First-principles data

With DFT-r2SCAN, we obtain for tetragonal CoCuZr₆ [I4/mmm] a states at the Fermi level per eV per atom of its element (Zr 4d) of 0.67, a states at the Fermi level per eV per atom of its element (Co 3d) of 0.29 and a states at the Fermi level per eV per atom of its element (Cu 3d) of 0.089. With DFT-r2SCAN, we obtain for orthorhombic CHf₃Rh [Cmcm] a states at the Fermi level per eV per atom of its element (Hf 5d) of 1.09, a states at the Fermi level per eV per atom of its element (Rh 4d) of 0.53 and a states at the Fermi level per eV per atom of its element (C 2p) of 0.14. Calculations on Cu3Au2Ge [Cmmm] with DFT-r2SCAN yield a states at the Fermi level per eV per atom of its element (Cu 3d) of 0.11, a states at the Fermi level per eV per atom of its element (Au 5d) of 0.076, a states at the Fermi level per eV per atom of its element (Ge 4s) of 0.11 and a states at the Fermi level per eV per atom of its element (Ge 4p) of 0.45. Calculations on rhombohedral As₄La₈SSe₃ [R-3m] with r2SCAN+rVV10 yield a states at the Fermi level per eV per atom of its element (La 5d) of 0.60, a states at the Fermi level per eV per atom of its element (La 4f) of 0.11, a states at the Fermi level per eV per atom of its element (As 4s) of 0.001, a states at the Fermi level per eV per atom of its element (As 4p) of 0.072, a states at the Fermi level per eV per atom of its element (Se 4p) of 0.059 and a states at the Fermi level per eV per atom of its element (S 3p) of 0.053. Calculations on cubic F₁₂Hg₃KRb₄ [Im-3m] with DFT-r2SCAN yield a states at the Fermi level per eV per atom of its element (Hg 5d) of 0.69 and a states at the Fermi level per eV per atom of its element (F 2p) of 0.31. Calculations on monoclinic Ga₈La₃Zn₃ [C2/m] with DFT-r2SCAN yield a states at the Fermi level per eV per atom of its element (La 5d) of 0.61, a states at the Fermi level per eV per atom of its element (La 4f) of 0.085, a states at the Fermi level per eV per atom of its element (Zn 3d) of 0.012, a states at the Fermi level per eV per atom of its element (Ga 4s) of 0.053 and a states at the Fermi level per eV per atom of its element (Ga 4p) of 0.23. Calculations on orthorhombic Mo₃Ta [Immm] with DFT-r2SCAN yield a states at the Fermi level per eV per atom of its element (Ta 5d) of 0.31 and a states at the Fermi level per eV per atom of its element (Mo 4d) of 0.36. With DFT-r2SCAN, we obtain for ScHf5 [P-62m] a states at the Fermi level per eV per atom of its element (Sc 3d) of 0.41 and a states at the Fermi level per eV per atom of its element (Hf 5d) of 0.55. With DFT-r2SCAN, we obtain for hexagonal IrLaNi [P-6m2] a states at the Fermi level per eV per atom of its element (La 5d) of 0.082, a states at the Fermi level per eV per atom of its element (La 4f) of 0.025, a states at the Fermi level per eV per atom of its element (Ni 3d) of 0.36 and a states at the Fermi level per eV per atom of its element (Ir 5d) of 0.39. Calculations on tetragonal CuIn₇La₂ [P4mm] with DFT-r2SCAN yield a states at the Fermi level per eV per atom of its element (La 5d) of 0.47, a states at the Fermi level per eV per atom of its element (La 4f) of 0.14, a states at the Fermi level per eV per atom of its element (Cu 3d) of 0.068, a states at the Fermi level per eV per atom of its element (In 5s) of 0.061 and a states at the Fermi level per eV per atom of its element (In 5p) of 0.17. Calculations on Sr8Ga2Al [C2/m] with DFT-r2SCAN yield a states at the Fermi level per eV per atom of its element (Sr 4d) of 0.30, a states at the Fermi level per eV per atom of its element (Ga 4s) of 0.008, a states at the Fermi level per eV per atom of its element (Ga 4p) of 0.20 and a states at the Fermi level per eV per atom of its element (Al 3p) of 0.27. Calculations on cubic MgPd₃ [Fm-3m] with DFT-r2SCAN yield a states at the Fermi level per eV per atom of its element (Pd 4d) of 0.22.